Calculated properties

Y3ScO6 [Cmc21], evaluated at temperature T = 300 K; r2SCAN; lattice thermal conductivity (κl) along [100] 4.2 W/mK; lattice thermal conductivity along the b axis 4.3 W/mK; lattice thermal conductivity κl in the c direction 5.6 W/mK
Sm3(BO3)S3 [P-1], at 300 K; r2SCAN; κph 3.2 W/mK; κ_lat without phonon-isotope scattering 3.3 W/mK; lattice thermal conductivity at a grain size of 100 nm 2.1 W/mK; lattice thermal diffusivity (D_lat) 1.7 mm²/s; CV per unit volume 1.89 MJ/(m³ K); heat-capacity-weighted anharmonic linewidth (% of frequency) 2.2